Simulation summary

PBEsol+DMFT predicts that Hf3RuC2N2 (R-3m) has an electronic heat capacity coefficient γ of 6.672 mJ/(mol K²).
PBEsol+DMFT gives CoAuSn4 (P4/mmm) an electronic heat capacity coefficient γ of 7.686 mJ/(mol K²).